Cr3Co3Ir2 (P-6m2) by DFT (LDA) → volume of the unit cell 89.53 Å³, number of atoms in the cell 8, volume per atom 11.19 Å³
Li3SiS (R-3m) by DFT-r2SCAN → volume of the unit cell (hexagonal axes) 481.2 Å³, number of formula units Z 6, volume per atom 16.04 Å³
CsInS2 (I4/mcm) by DFT-PBEsol → volume of the unit cell 468.0 Å³, number of atoms in the cell 16
Cu2WSe4 (I-42m) by r2SCAN+rVV10 → volume of the unit cell (14 atoms) 328.6 Å³
AlB2-type MgB2 (P6/mmm) by rev-vdW-DF2 → volume of the unit cell (3 atoms) 29.10 Å³, volume per atom 9.700 Å³
LaSc7 (P-6m2) by DFT-r2SCAN → volume of the unit cell 210.2 Å³, number of formula units Z 1, volume per atom 26.28 Å³
Rb3K3TeS2Se3 (R3) by HISS → volume of the unit cell (hexagonal axes) 1338 Å³, number of atoms in the cell 36
orthorhombic SiSe2 by DFT (LDA) (remark: doubtful: it relaxed to a cell whose proportions differ from the given one's by over 8%) → volume of the unit cell (12 atoms) 309.0 Å³
NaLi5H4At2 (C222) by optB86b-vdW → volume of the unit cell 383.3 Å³, number of formula units Z 2, volume per atom 15.97 Å³
Ru2Ni3 (Immm) by DFT-PBEsol → volume of the unit cell 116.1 Å³, number of formula units Z 2, volume per atom 11.61 Å³
NbTa2MoS8 (P-6m2) by DFT (LDA) → volume of the unit cell 214.9 Å³, number of formula units Z 1, volume per atom 17.91 Å³
Mg2ZrPd (P4/mmm) by SevenNet-0 (machine-learned potential) (remark: doubtful: it relaxed to a cell whose proportions differ from the given one's by over 8%) → volume of the unit cell (4 atoms) 75.49 Å³
GaSiSb (P3) by r2SCAN+rVV10 → volume of the unit cell 1858 Å³, number of formula units Z 24
CaMgIn (P4/nmm) by DFT-PBEsol → volume of the unit cell 162.8 Å³, number of formula units Z 2, volume per atom 27.13 Å³
SrInAlTe4 (P4/nbm) by PET-MAD-S 1.6+D3(BJ) (machine-learned potential) → volume of the unit cell 483.0 Å³, number of atoms in the cell 14, volume per atom 34.50 Å³
Zr5ScFe4Cu2 (I4/mmm) by DFT-r2SCAN → volume of the unit cell 387.5 Å³, number of formula units Z 2, volume per atom 16.15 Å³